{"compound": "Al1 Br7 Mg1 Tl1", "space_group": "P3̄, No. 147", "method": "r²SCAN+rVV10", "unit cell volume (Z = 2) [Å³]": 605.6}
{"compound": "Al2 Se3", "space_group": "C2/m, No. 12", "method": "PBE+D3", "unit cell volume (20 atoms) [Å³]": 448.7, "volume per atom [Å³]": 22.43}